First-principles data

MnFeSi2O6 [C2/c, monoclinic] / r²SCAN+U / highest phonon frequency ω_max 1094 cm⁻¹ / maximum ωLO(Γ) 1094 cm⁻¹ / mean vibrational frequency 457 cm⁻¹ / Debye temperature from the mean phonon frequency 876 K / width of the widest forbidden frequency range between phonon bands 93 cm⁻¹ / zero-point energy (ZPE) 84.9 meV/atom
CaGeF [R-3m, rhombohedral] / r2SCAN meta-GGA / highest phonon frequency ω_max 411 cm⁻¹ / maximum ωLO(Γ) 410 cm⁻¹ / mean vibrational frequency 197 cm⁻¹ / Debye temperature from the mean phonon frequency 378 K / width of the widest forbidden frequency range between phonon bands 0 cm⁻¹ / zero-point energy (ZPE) 36.6 meV/atom
HgGeS [Pmmn, orthorhombic] / r²SCAN+rVV10 (remark: has imaginary modes; may be too low, without LO-TO splitting) / highest phonon frequency ω_max 327 cm⁻¹
CuMn2(PO4)2 [P-1, triclinic] / r²SCAN+U / highest phonon frequency ω_max 1155 cm⁻¹ / maximum ωLO(Γ) 1143 cm⁻¹ / mean vibrational frequency 456 cm⁻¹ / Debye temperature from the mean phonon frequency 876 K / width of the widest forbidden frequency range between phonon bands 286 cm⁻¹ / zero-point energy (ZPE) 84.9 meV/atom
BaCdPF [P4/nmm, tetragonal] / r2SCAN meta-GGA / highest phonon frequency ω_max 338 cm⁻¹ / maximum ωLO(Γ) 338 cm⁻¹ / mean vibrational frequency 159 cm⁻¹ / Debye temperature from the mean phonon frequency 304 K / width of the widest forbidden frequency range between phonon bands 33 cm⁻¹ / zero-point energy (ZPE) 29.5 meV/atom
antifluorite Na2O / r2SCAN meta-GGA / highest phonon frequency ω_max 449 cm⁻¹ / maximum ωLO(Γ) 449 cm⁻¹ / mean vibrational frequency 243 cm⁻¹ / Debye temperature from the mean phonon frequency 467 K / width of the widest forbidden frequency range between phonon bands 0 cm⁻¹ / zero-point energy (ZPE) 45.2 meV/atom
BaSrCuO3 [C2/m, monoclinic] / r2SCAN meta-GGA / highest phonon frequency ω_max 544 cm⁻¹ / maximum ωLO(Γ) 543 cm⁻¹ / mean vibrational frequency 245 cm⁻¹ / Debye temperature from the mean phonon frequency 471 K / width of the widest forbidden frequency range between phonon bands 0 cm⁻¹ / zero-point energy (ZPE) 45.7 meV/atom
BaAu2SiSe4 [I222, orthorhombic] / r²SCAN+rVV10 / highest phonon frequency ω_max 427 cm⁻¹ / maximum ωLO(Γ) 421 cm⁻¹ / mean vibrational frequency 146 cm⁻¹ / Debye temperature from the mean phonon frequency 280 K / width of the widest forbidden frequency range between phonon bands 154 cm⁻¹ / zero-point energy (ZPE) 27.1 meV/atom
CoGa3 [P42/mnm, tetragonal] / r2SCAN meta-GGA / highest phonon frequency ω_max 330 cm⁻¹ / mean vibrational frequency 165 cm⁻¹ / Debye temperature from the mean phonon frequency 317 K / width of the widest forbidden frequency range between phonon bands 0 cm⁻¹ / zero-point energy (ZPE) 30.8 meV/atom / specific isochoric heat capacity cv at T = 298 K 0.349 J/(g K)
Zn2FeAl3O8 [R-3m] / r²SCAN+U / highest phonon frequency ω_max 789 cm⁻¹ / maximum ωLO(Γ) 767 cm⁻¹ / mean vibrational frequency 425 cm⁻¹ / Debye temperature from the mean phonon frequency 816 K / width of the widest forbidden frequency range between phonon bands 0 cm⁻¹ / zero-point energy (ZPE) 79.1 meV/atom
ZnMoN2 [P63/mmc, hexagonal] / r2SCAN meta-GGA / highest phonon frequency ω_max 739 cm⁻¹ / mean vibrational frequency 378 cm⁻¹ / Debye temperature from the mean phonon frequency 725 K / width of the widest forbidden frequency range between phonon bands 103 cm⁻¹ / zero-point energy (ZPE) 70.3 meV/atom / specific isochoric heat capacity cv at T = 298 K 0.392 J/(g K)
Rb2Al2Sb2O7 [P-3m1, trigonal] / r2SCAN meta-GGA / highest phonon frequency ω_max 1028 cm⁻¹ / maximum ωLO(Γ) 1028 cm⁻¹ / mean vibrational frequency 351 cm⁻¹ / Debye temperature from the mean phonon frequency 673 K / width of the widest forbidden frequency range between phonon bands 161 cm⁻¹ / zero-point energy (ZPE) 65.2 meV/atom